Calculated properties

According to r²SCAN, Mg3Ir3Cu2B (magnesium iridium copper boride) in P-62m, #189 has a C11 of 276 GPa, a C12 of 126 GPa, a C13 of 106 GPa, a C33 of 275 GPa and a C44 of 72.6 GPa.